crystal & space group & system & theory & remark & result & experiment \\
\hline
orthorhombic caesium dihydrogen arsenate & Fdd2 & - & PBE & - & mass density 3.37 g/cc; signed distance to the hull of all other phases (positive above) -34 meV per atom; cohesive energy of the solid 3.97 eV atom⁻¹ & CsH2AsO4 (I-42d): density 3.53 g/cm³ (single crystal) \\
fluorite-type ytterbium difluoride & - & - & PBE & - & mass density 7.79 g/cc; cohesive energy of the solid 5.00 eV atom⁻¹; Fermi-level density of states 0.65 per eV per atom & density 7.985 g/cm³ (cubic) \\
cubic Tc2OsZn & Fm-3m & - & r²SCAN & - & mass density 13.30 g/cc; signed distance to the hull of all other phases (positive above) 373 meV per atom; cohesive energy of the solid 5.26 eV atom⁻¹; Fermi-level density of states 1.08 per eV per atom & - \\
tetragonal Nb5Ir13Pd2 & P4/mmm & - & r²SCAN & - & mass density 17.71 g/cc; signed distance to the hull of all other phases (positive above) 23 meV per atom; cohesive energy of the solid 7.27 eV atom⁻¹; Fermi-level density of states 0.38 per eV per atom & - \\
monoclinic Li3Co2RuO6 & C2/m & - & r²SCAN & - & mass density 5.47 g/cc; signed distance to the hull of all other phases (positive above) 62 meV per atom; cohesive energy of the solid 4.74 eV atom⁻¹ & - \\
tetragonal Mg6CoGe2H6 & I4/mmm & - & r²SCAN & - & mass density 3.08 g/cc; cohesive energy of the solid 2.73 eV atom⁻¹; Fermi-level density of states 0.129 per eV per atom & - \\
hexagonal CsKNaP & P-6m2 & - & LAK & - & mass density 2.70 g/cc & - \\
orthorhombic MnPtP & Pnma & - & r²SCAN & - & mass density 10.55 g/cc; signed distance to the hull of all other phases (positive above) 199 meV per atom; cohesive energy of the solid 4.63 eV atom⁻¹; Fermi-level density of states 0.19 per eV per atom & - \\
orthorhombic NaLiBeF4 & Pnma & - & r²SCAN & - & mass density 2.54 g/cc; signed distance to the hull of all other phases (positive above) -1 meV per atom; cohesive energy of the solid 4.72 eV atom⁻¹ & - \\
rhombohedral HfNb4SnC4 & R3m & - & PBEsol & - & mass density 9.14 g/cc; Fermi-level density of states 0.33 per eV per atom & - \\
cubic caesium hexafluorohafnate & Fm-3m & - & r²SCAN & - & mass density 4.74 g/cc; signed distance to the hull of all other phases (positive above) 32 meV per atom; cohesive energy of the solid 5.13 eV atom⁻¹ & - \\
cubic LiSr4B3N6 & Im-3m & - & r²SCAN & - & mass density 3.81 g/cc; signed distance to the hull of all other phases (positive above) -39 meV per atom; cohesive energy of the solid 5.28 eV atom⁻¹ & density 3.797 g/cm³ (cubic, X-ray density) \\
SnNbS2 & P63/mmc & - & r²SCAN & - & mass density 5.41 g/cc; signed distance to the hull of all other phases (positive above) 0 meV per atom; cohesive energy of the solid 4.89 eV atom⁻¹; Fermi-level density of states 0.28 per eV per atom & density 5.51 g/cm³ (X-ray density, X-ray powder diffraction) \\
monoclinic Eu3MgSi2O8 & C2/c & - & r²SCAN & - & mass density 6.19 g/cc; signed distance to the hull of all other phases (positive above) -3 meV per atom; cohesive energy of the solid 6.08 eV atom⁻¹ & - \\
monoclinic PtOF2 & C2/m & - & r2SCAN+D4 & - & mass density 8.51 g/cc; signed distance to the hull of all other phases (positive above) 94 meV per atom; Fermi-level density of states 0.44 per eV per atom & - \\
Be10P2Se7 & I-4m2 & - & r2SCAN+rVV10 & - & mass density 3.86 g/cc; signed distance to the hull of all other phases (positive above) 4 meV per atom; cohesive energy of the solid 4.19 eV atom⁻¹ & - \\
monoclinic Mn3W2Cl12 & C2/m & - & r2SCAN+U+rVV10 & - & mass density 3.75 g/cc & - \\
trigonal RbMo3O8 & P-3m1 & - & r²SCAN & - & mass density 3.84 g/cc; signed distance to the hull of all other phases (positive above) 37 meV per atom; cohesive energy of the solid 5.50 eV atom⁻¹ & - \\
hcp Cd & P63/mmc & - & PBEsol & doubtful: the k-mesh, or the interpolation on it, may be too coarse & mass density 8.985 g/cc; average nearest-neighbor distance 3.012 Å; lattice parameter a 3.012 Å; lattice constant c 5.288 Å; ⟨dNN⟩ (Cd site, 12-fold coordination) 3.088 Å & density 8.64 g/cm³ (distorted hcp), a = 2.979, c = 5.618 Å \\
rock-salt lanthanum monosulphide & Fm-3m & +3% (001) biaxial strain & PBEsol & - & mass density 5.504 g/cc; average nearest-neighbor distance 2.885 Å; shortest S nearest-neighbour distance 2.885 Å; largest S–ligand distance in the first coordination shell 2.990 Å; ε⊥ (normal to the (001) plane) -0.627 % & unstrained LaS (Fm-3m): density 5.75 g/cm³ (293 K) \\
orthorhombic CrRuO4 & Cmmm & - & r2SCAN+U & - & mass density 5.93 g/cc; Fermi-level density of states 0.34 per eV per atom & - \\
Ruddlesden–Popper Na2Gd2Ti3O10 & - & - & r²SCAN & - & mass density 5.40 g/cc; cohesive energy of the solid 6.31 eV atom⁻¹ & - \\
tetragonal KF3 & I4_1/amd & - & r²SCAN & - & mass density 2.48 g/cc; signed distance to the hull of all other phases (positive above) 157 meV per atom; cohesive energy of the solid 2.28 eV atom⁻¹ & - \\
tetragonal ordered K0.5Na0.5AuH3 & I-4m2 & - & r²SCAN & - & mass density 5.90 g/cc; signed distance to the hull of all other phases (positive above) 39 meV per atom; cohesive energy of the solid 2.45 eV atom⁻¹ & - \\
orthorhombic cerium disilicide & Cmcm & - & r²SCAN & - & mass density 5.01 g/cc; signed distance to the hull of all other phases (positive above) 215 meV per atom; cohesive energy of the solid 4.90 eV atom⁻¹; Fermi-level density of states 0.92 per eV per atom & CeSi2 (I41/amd): density 5.45 g/cm³ (X-ray density) \\
ZnMo6S8 & P1 & - & r²SCAN & - & mass density 5.40 g/cc; signed distance to the hull of all other phases (positive above) 18 meV per atom; cohesive energy of the solid 4.72 eV atom⁻¹; Fermi-level density of states 0.59 per eV per atom & - \\
Ca2ThI6 & P3m1 & - & r2SCAN+rVV10 & - & mass density 5.11 g/cc; signed distance to the hull of all other phases (positive above) 30 meV per atom; cohesive energy of the solid 3.75 eV atom⁻¹ & - \\
pyrite-type osmium ditelluride & - & - & r²SCAN & - & mass density 11.07 g/cc; signed distance to the hull of all other phases (positive above) 15 meV per atom; cohesive energy of the solid 4.35 eV atom⁻¹; Fermi-level density of states 0.02 per eV per atom & - \\
Pd5AgSe & P4/mmm & - & r²SCAN & - & mass density 10.53 g/cc; signed distance to the hull of all other phases (positive above) 2 meV per atom; cohesive energy of the solid 3.84 eV atom⁻¹; Fermi-level density of states 0.38 per eV per atom & - \\
RbCoO2 & I-42d & - & r2SCAN+U & - & mass density 4.56 g/cc; signed distance to the hull of all other phases (positive above) -9 meV per atom & RbCoO2 (orthorhombic, Pbca): density 4.46 g/cm³ (powder, directly measured, not X-ray density) \\
tetragonal LuMgPb & I4/mmm & - & r²SCAN & - & mass density 8.94 g/cc; signed distance to the hull of all other phases (positive above) -56 meV per atom; cohesive energy of the solid 3.39 eV atom⁻¹; Fermi-level density of states 0.28 per eV per atom & - \\
hexagonal NaCaSb & P6_3/mmc & - & r²SCAN & - & mass density 3.62 g/cc; cohesive energy of the solid 2.85 eV atom⁻¹ & - \\